Simulation summary

Ni5AuIn2 (I4/mmm) was studied in PET-OMat-S (machine-learned potential), where its unit-cell volume equals 223.5 Å³, its number of atoms in the cell equals 16 and its volume per atom equals 13.97 Å³.